Calculations on orthorhombic Ga9Pd2Lu3 (No. 71) with r²SCAN yield a unscreened plasma energy of free electrons of 2.94 eV, a least unscreened plasma energy over polarisations of 2.69 eV, a lowest plasmon of 14.84 eV, a sunlight absorbed by an opaque piece of 40 %, a daylight through a 10 nm film of 14 % and a width of hyperbolic range of 0.00 eV. With PET-OMAD-S+D3(BJ) (machine-learned potential), we obtain for rhombohedral Ga4InPAs4 (No. 160) (-0.75% biaxial strain in the (0001) plane) a lowest optical phonon at the zone centre (negative if imaginary) of 33.40 cm⁻¹. With r2SCAN+rVV10, we obtain for monoclinic SnPdS4 (No. 10) a band centre from the valence band top (filled shells, S 3p) of -2.90 eV. Calculations on Mg3Zn2In (P4/mmm) with r²SCAN yield a plasma frequency of 8.63 eV, a rms Fermi velocity of 13.2 ×10⁵ m/s, a resistivity times mean free path of 9.24 ×10⁻¹⁶ Ω m², a lowest plasma frequency of 8.58 eV, a highest plasma frequency of 8.72 eV and a resistivity times mean free path along best axis of 8.89 ×10⁻¹⁶ Ω m².